Eu₂Cu₂SiAs (Pc); r2SCAN; unit cell volume: 249.7 Å³; number of formula units Z: 2
CsCl-type SiRu; vdW-DF-cx; unit cell volume: 24.92 Å³; number of formula units Z: 1
LaZn (Pm3̄m); r2SCAN; unit cell volume (2 atoms): 52.97 Å³
Li2FeGaTe4 (P-4m2); r2SCAN+rVV10; unit cell volume (Z = 1): 216.3 Å³
BaCd₃S₄ (P2/c); r2SCAN; volume of the unit cell (16 atoms): 450.2 Å³
Pb (Fm3̄m); SCAN; cell volume V (4 atoms): 122.7 Å³
TiNbAlN (P6̄m2); PET-MAD-S 1.6 (machine-learned potential); conventional cell volume: 108.7 Å³; number of atoms in the cell: 8
Ca₃Ag₂Au (P4/mmm); r2SCAN; unit cell volume: 146.9 Å³; number of formula units Z: 1
MgPd6In (I4mm); r2SCAN; cell volume V (16 atoms): 249.4 Å³
Zr₂AuGa₃ (R3̄m); PET-OMat-S (machine-learned potential); cell volume V (hexagonal axes, Z = 3): 320.9 Å³; volume per atom: 17.83 Å³
Sn2PbSi (P-6m2); r2SCAN+SOC; unit cell volume (Z = 2): 258.8 Å³; volume per atom: 32.35 Å³
LiInI (C2/m); r2SCAN+rVV10; volume of the unit cell (24 atoms): 685.0 Å³; volume per atom: 28.54 Å³
ScTiTaOs₄Al (P4/mmm); PBEsol; unit-cell volume: 119.0 Å³; number of formula units Z: 1
HfZrSnSe₆ (P3m1); PBE; unit cell volume (9 atoms): 229.9 Å³
ZrAg₅Sn₂ (Pmm2); LDA; unit-cell volume: 146.8 Å³; number of formula units Z: 1
Sr₆PdPt (P312); PBE; unit cell volume: 351.6 Å³; number of formula units Z: 1
Ti₂VMo₉ (Immm); PET-MAD-S 1.6 (machine-learned potential); cell volume (24 atoms): 371.2 Å³
Mn₂Pt₅Ga (Cmmm); r2SCAN; cell volume (16 atoms): 238.1 Å³; volume per atom: 14.88 Å³
KYCdSe₃ (Cmcm); HSE06+D3; unit cell volume: 644.6 Å³; number of atoms in the cell: 24
ScSbSe₃ (P2₁/m); r2SCAN; unit-cell volume: 283.6 Å³; number of atoms in the cell: 10
MgCAg₃ (Pm3̄m); PBEsol; conventional cell volume (5 atoms): 78.47 Å³
cubic TiBr₄; revPBE (remark: it relaxed far from the starting structure); volume of the unit cell: 3106 Å³; number of formula units Z: 8
Ni4CuAg (P-1); PBEsol; unit cell volume (6 atoms): 69.44 Å³
LiSeS₇ (Cm); vdW-DF2; volume of the unit cell: 437.7 Å³; number of formula units Z: 2